{"formula": "MgO", "sg": "P63mc", "xc": "r2SCAN meta-GGA", "unit cell volume [Å³]": 94.46, "number of atoms in the cell": 8, "volume per atom [Å³]": 11.81}
{"formula": "CoInSn2", "sg": "P-6m2", "xc": "DFT-LDA", "unit cell volume [Å³]": 168.5, "number of formula units Z": 2}
{"formula": "S3Sc2", "sg": "Pnma", "xc": "r2SCAN meta-GGA", "unit cell volume (Z = 4) [Å³]": 372.1, "volume per atom [Å³]": 18.61}
{"formula": "BrHSr", "sg": "P4/nmm", "xc": "DFT (PBEsol)", "volume of the unit cell [Å³]": 125.3, "number of atoms in the cell": 6}
{"formula": "Cu3NbS2Se2", "sg": "Cmm2", "xc": "r2SCAN meta-GGA", "unit cell volume (Z = 2) [Å³]": 346.5, "volume per atom [Å³]": 21.66}
{"formula": "PtCd3Zn", "sg": "Cmme", "xc": "r2SCAN meta-GGA", "unit cell volume (20 atoms) [Å³]": 454.0}
{"formula": "In2NPSc4Y2", "sg": "I4/mmm", "xc": "DFT-LDA", "unit-cell volume (Z = 2) [Å³]": 414.5, "volume per atom [Å³]": 20.73}
{"formula": "Cu6Ge5In2Sn3Sr4", "sg": "Fmm2", "xc": "DFT (PBEsol)", "unit cell volume [Å³]": 1646, "number of formula units Z": 4}
{"formula": "Sr2YbIrO6", "sg": "P21/c", "xc": "r2SCAN meta-GGA", "cell volume V [Å³]": 269.6, "number of formula units Z": 2}
{"formula": "CoNa5O2Se", "sg": "P4/mmm", "xc": "r2SCAN meta-GGA", "unit cell volume [Å³]": 171.0, "number of atoms in the cell": 9, "volume per atom [Å³]": 19.00}
{"formula": "Hf2LaNaO6", "sg": "R3", "xc": "SCAN+rVV10", "remark": "doubtful", "unit cell volume (hexagonal axes) [Å³]": 388.7, "number of formula units Z": 3, "volume per atom [Å³]": 12.96}
{"formula": "LaSb2Zn", "sg": "P4/nmm", "xc": "DFT-LDA", "cell volume V [Å³]": 199.5, "number of formula units Z": 2, "volume per atom [Å³]": 24.94}
{"formula": "Bi3Pd2Te", "sg": "P-3m1", "xc": "r2SCAN+rVV10", "volume of the unit cell [Å³]": 312.4, "number of atoms in the cell": 12, "volume per atom [Å³]": 26.03}
{"formula": "Ti2FeRhSb2", "sg": "R3m", "xc": "r2SCAN meta-GGA", "volume of the unit cell (hexagonal axes) [Å³]": 331.6, "number of formula units Z": 3}
{"formula": "beta-AlCo", "xc": "DFT (PBEsol)", "unit cell volume (2 atoms) [Å³]": 22.49}
{"formula": "Br4KTl", "sg": "I4mm", "xc": "r2SCAN+rVV10", "conventional cell volume [Å³]": 418.9, "number of formula units Z": 2}